Simulation summary

[hybrid DFT (HSE06)] Lu(CN2)F (Pmmm): total magnetic moment per atom = 0.00 Bohr magnetons per atom
[DFT (r2SCAN)] CuCl2 (copper(II) chloride) (I-42d): total magnetic moment per atom = 0.00 Bohr magnetons per atom
[DFT (r2SCAN)] Fe2SnS4 (Cmmm): total magnetic moment per atom = 0.00 Bohr magnetons per atom
[r²SCAN+rVV10] InTe (indium monotelluride) (Fm-3m): total magnetic moment per atom = 0.00 Bohr magnetons per atom